Q: What does r2SCAN give for CaNi3Cu2 (space group P6/mmm)?
A: The Js is 0.084 T and the spin polarization at the Fermi level is -42 %.

Task: estimate the r2SCAN result for Ag2Ba3Ge4 (space group C2/m).
Answer: Js 0.018 T and spin polarization at the Fermi level 4 %